B1 FK by r2SCAN+rVV10 => depth of the hole polaron level 4.23 eV, stabilisation energy of the self-trapped hole relative to the delocalised hole 1.147 eV